First-principles data

When BaLaGaS$_{4}$ in P2$_{1}$/m is calculated with r²SCAN and r²SCAN+rVV10 (remark: has imaginary modes), the electronic permittivity is 5.33, the refractive index is 2.31, the birefringence is 0.096, the reflectance below the gap is 0.156, the electronic polarisability is 25.3 Å³ per formula unit and the highest polar longitudinal frequency is 396 cm-1.
When the (0 0 1) face of C$_{4}$H$_{7}$N$_{8}$NaO$_{3}$ in P$\bar{1}$ (outermost layer O, subsurface NaH, from the bulk band edges) is calculated with HSE06 hybrid DFT, the surface ionization energy is 7.3 eV.
We ran r2SCAN meta-GGA on KAg2 in P63/mmc and found that its volume is 24 Å³/atom.
When the (1 0 1) face of Mg$_{4}$Y$_{5}$Zn in P4/mmm (thickness t = 10.8 Å) is calculated with HSE06 hybrid DFT, the work function is 3.2 eV.
When Ba$_{3}$Ir$_{2}$O$_{9}$ in R$\bar{3}$c is calculated with r2SCAN meta-GGA, the electron mass (in the ab plane) is 11 m_e and the electron mass (along c) is 18 m_e.
We ran r2SCAN meta-GGA on CoNi$_{2}$Ga in P4/mmm (uniaxial [001] strain of -2%) and found that its lowest optical phonon at the zone centre (negative if imaginary) is 180.6 cm⁻¹.
We ran r2SCAN meta-GGA on Ca$_{2}$ZnMoN$_{4}$ in Pmn2$_{1}$ (remark: signs depend on the cell's orientation) and found that its ions' part of the Pockels coefficient (r33) is 0.99 pm/V, its ions' part of the Pockels coefficient (r23) is -0.19 pm/V, its ions' part of the Pockels coefficient (r42) is 0.06 pm/V, its ions' part of the Pockels coefficient (r13) is -0.15 pm/V and its ions' part of the Pockels coefficient (r51) is -0.06 pm/V.
When ReSeS (rhenium sulfide selenide) in P$\bar{1}$ is calculated with r²SCAN+rVV10, the energy above hull is 0.0 meV/atom, the cohesive energy is 5.16 eV/atom, the density is 8.34 g/cm³ and the formation energy with spin-orbit coupling is -0.542 eV/atom.
When the (10$\bar{1}$7) face of Li$_{4}$Ta$_{3}$NbO$_{12}$ in R3 is calculated with r2SCAN meta-GGA, the surface energy is 1.3 J/m2.
When AuPS$_{2}$ in Pm (biaxial ε$_{∥}$ = -1%, (100) plane) is calculated with vdW-DF2, the lowest optical phonon at the zone centre (negative if imaginary) is 88.02 cm⁻¹.
When the 4H-SiC–Y$_{0.6}$P$_{0.4}$O$_{1.9}$ interface is calculated with r²SCAN with hybrid band edges (remark: a learned potential made the glass; this method failed a lab check: barrier for electrons), the electron barrier is 1.76 eV.
We ran r²SCAN+rVV10 on amorphous Al79Y21 oxide (remark: a learned potential made the glass) and found that its density is 3.635 g/cm³, its Young's modulus is 133.034 GPa, its mean coordination of the cations is 4.908, its mean bond length is 1.951 Å and its formation energy is -3.359 eV/atom.